First-principles data

According to rVV10, monoclinic VSnSe₄ (vanadium tin selenide) (P2/m, no. 10) has a conventional cell volume of 145.0 Å³ and a number of atoms in the cell of 6.
According to r2SCAN, monoclinic Ba₉Mn₇O₂₀ (barium manganese oxide) (C2/c, no. 15) has a cell volume (144 atoms) of 2166 Å³.
At the r2SCAN level, monoclinic silver zinc tin sulfide (Pc, no. 7) shows a conventional cell volume of 368.5 Å³ and a number of atoms in the cell of 16.
According to r2SCAN, orthorhombic copper germanium sulfide (Imm2, no. 44) has a unit-cell volume (Z = 2) of 219.6 Å³.